DFT-r2SCAN gives a (100) slab of Ni2MnMg3 (Fd-3m) (terminated by half a layer of Mn over 2 Ni) a perpendicular relaxation of the outermost manganese atoms away from the slab's central plane of 0.05 Å. DFT-r2SCAN predicts that Zn2GeSe4 (I-42m) (at 600 K) has an a-axis phonon thermal conductivity κph of 2.6 W/m·K, a phonon thermal conductivity along b of 2.6 W/m·K and a κL,c of 4.2 W/m·K. DFT-r2SCAN predicts that interstitial fluorine (F_{i}) diffusion in BAs (zinc-blende, q = -1) (remark: this method missed its lab check) has a ΔEm for three-dimensional migration of 0.84 eV. DFT (LDA) gives ZrSn2S5Se (P3m1) an elastic stiffness constant C13 of 16.86 GPa, an elastic stiffness constant C33 of 39.26 GPa, an elastic stiffness constant C44 of 11.88 GPa and a Poisson's ratio (Voigt–Reuss–Hill average) of 0.245. r²SCAN+rVV10 gives the face-centered cubic silver(111)/orthorhombic germanium difluoride (101) interface a shortest distance across the interface of 2.62 Å and an interfacial dipole energy of 0.27 eV. DFT-HSE06 predicts that a (001) slab of GaY5S9 (P-1) (terminated by 2 S over Y, from the bulk band edges) has a CBM depth below vacuum of 3.9 eV. r²SCAN+rVV10 gives C12H9FN2O (Cc) a computed VBM–CBM gap of 3.1 eV. r²SCAN+rVV10 gives PuAgRbTe3 (Cmcm) a magnitude of the spin contribution to the plutonium magnetic moment in the presence of SOC of 4.36 μB. DFT-r2SCAN gives Zn2BaAs2 (P-3m1) an n-type DOS effective mass of 0.39 m₀, a conduction band effective density of states Nc at 300 K of 6.1e+18 per cm³, a gap to the next-higher conduction band of 0.50 eV, an effective mass of a hole (m*h) of 0.35 m₀, an effective hole mass for density of states calculations of 0.71 m₀ and an effective valence band density of states (300 K) of 1.5e+19 per cm³. DFT-HSE06 predicts that a nearest-neighbor O_{i}–O_{i} pair in 4H-SiC (remark: shallow levels aren't counted) has a lowest stable charge state of -2 e. DFT-r2SCAN predicts that Ru3Ta2Ge2 (R3m) has a mean atoms-in-molecules (AIM) basin volume for Ta of 13.8 Å3, a mean atoms-in-molecules (AIM) basin volume for Ru of 17.3 Å3 and a mean atoms-in-molecules (AIM) basin volume for Ge of 15.7 Å3. DFT-r2SCAN predicts that AlInCu2Rh2Zr2 (P-4m2) has a volume-normalized absorption cross section of a small nanosphere in water (400–700 nm) of 12 μm²/μm³ and a volume-normalized absorption cross section of a small nanosphere in water (700–1350 nm) of 6.8 μm²/μm³.